r2SCAN meta-GGA predicts that Ba2Sb2Te5 [Pnnm] has a total magnetic moment of 0.00 μB/formula unit.
r2SCAN meta-GGA predicts that ScPd [Fm-3m] has a net moment per formula unit of 0.00 μB.